DFT results

SrO2 (#15) was studied in r2SCAN, where its linear CTE α_avg (300 K) equals 6.245 ppm/K, its average Grüneisen parameter at room temperature equals 0.529, its heat capacity at room temperature under constant pressure equals 62.64 J/(mol K) and its 298.15 K entropy equals 75.33 J/(mol K). In the lab, SrO2 (I4/mmm) shows a heat capacity of 69 J/(mol K) (298 K) and a standard entropy of 59 J/(mol K) (298 K).